When BeInAlSe4 (space group I-4) is calculated with r2SCAN with spin–orbit coupling, the depth of the split-off band below the valence-band maximum is 0.37 eV, the valence-band spin splitting is 0.00 meV, the conduction band spin-splitting energy is 0.00 meV and the conduction band spin splitting parameter α_c is 0.07 eV Å. When matlockite-type strontium fluoride chloride is calculated with r2SCAN with spin–orbit coupling, the depth of the split-off band below the valence-band maximum is 0.14 eV, the valence-band spin splitting is 0.00 meV, the linear spin-splitting coefficient for holes is 0.00 eV Å, the conduction band spin-splitting energy is 0.00 meV and the conduction band spin splitting parameter α_c is 0.00 eV Å.